NiCuIn4 (space group P4/mmm) | PET-OMat-S (machine-learned potential) | volume of the conventional unit cell: 124.7 Å³ | number of formula units Z: 1
Sb<sub>4</sub>SeTe<sub>5</sub> (space group Cm) | vdW-DF-C09 | volume of the conventional unit cell: 627.4 Å³ | number of formula units Z: 2 | volume per atom: 31.37 Å³
Nb<sub>4</sub>GaSi (space group I422) | DFT (PBEsol) | volume of the conventional unit cell: 196.0 Å³ | number of atoms in the cell: 12
MnHgSeTe (space group Cm) | DFT (PBEsol) | volume of the conventional unit cell: 459.3 Å³ | number of formula units Z: 4 | volume per atom: 28.71 Å³
Sc6Zn2CO (space group Fm-3m) | hybrid DFT (HSE06) | volume of the conventional unit cell (Z = 4): 694.4 Å³
PN (space group P1) | r2SCAN+D3(BJ) | volume of the conventional unit cell (Z = 2): 81.02 Å³
Ga<sub>2</sub>AlP<sub>2</sub>As (space group Imm2) | GFN1-xTB (tight binding) | volume of the conventional unit cell: 268.1 Å³ | number of atoms in the cell: 12
Si<sub>4</sub>Ge<sub>3</sub>Sn (space group Cm) | HSEsol | volume of the conventional unit cell: 367.8 Å³ | number of formula units Z: 2 | volume per atom: 22.99 Å³
ZrMoCN (space group P3m1) | rev-vdW-DF2 | volume of the conventional unit cell (Z = 1): 46.71 Å³ | volume per atom: 11.68 Å³
Er<sub>2</sub>CuAl (space group P4/mmm) | r2SCAN+rVV10 | volume of the conventional unit cell: 83.76 Å³ | number of formula units Z: 1 | volume per atom: 20.94 Å³
Ti<sub>2</sub>TaC<sub>2</sub>Si (space group P6<sub>3</sub>mc) | PET-MAD-S 1.6 (machine-learned potential) | volume of the conventional unit cell: 147.7 Å³ | number of formula units Z: 2
PdCu2In2 (space group R-3m) | DFT (PBEsol) | volume of the conventional unit cell (hexagonal axes): 238.2 Å³ | number of atoms in the cell: 15
Mg5MnPt6 (space group Immm) | DFT (r2SCAN) (remark: not the ground state) | volume of the conventional unit cell: 368.8 Å³ | number of atoms in the cell: 24
L12 MgAg<sub>3</sub> | SevenNet-0 (machine-learned potential) | volume of the conventional unit cell: 72.62 Å³ | number of atoms in the cell: 4
tetragonal BiOCl (space group P4/nmm) | HSE06+D3 | volume of the conventional unit cell (6 atoms): 107.8 Å³
Na<sub>2</sub>Pd<sub>3</sub>Pt<sub>3</sub>GeSi<sub>3</sub> (space group Cmmm) | DFT (r2SCAN) | volume of the conventional unit cell: 806.4 Å³ | number of atoms in the cell: 48
Mg<sub>2</sub>Ag<sub>3</sub>Sn (space group C2/m) | DFT (PBEsol) | volume of the conventional unit cell (Z = 2): 223.0 Å³
Ta<sub>2</sub>NiSi<sub>2</sub> (space group P4/mbm) | revTPSS | volume of the conventional unit cell (10 atoms): 140.3 Å³
LiSmMnO<sub>4</sub> (space group I4mm) | DFT (r2SCAN) | volume of the conventional unit cell (14 atoms): 157.4 Å³ | volume per atom: 11.24 Å³
Pd<sub>4</sub>SnBi (space group F-43m) | r2SCAN+SOC | volume of the conventional unit cell (24 atoms): 443.9 Å³
ZnCoSe2 (space group R3m) | DFT (r2SCAN) | volume of the conventional unit cell (hexagonal axes): 264.5 Å³ | number of atoms in the cell: 12 | volume per atom: 22.04 Å³
TaOsSb (space group F-43m) | DFT (r2SCAN) | volume of the conventional unit cell: 237.6 Å³ | number of formula units Z: 4 | volume per atom: 19.80 Å³
Tl<sub>2</sub>ClBr (space group R-3m) | DFT (PBEsol) | volume of the conventional unit cell (hexagonal axes): 398.5 Å³ | number of formula units Z: 3
CdIn<sub>2</sub>SnAs<sub>4</sub> (space group I-42m) | vdW-DF3-opt2 | volume of the conventional unit cell (Z = 2): 455.6 Å³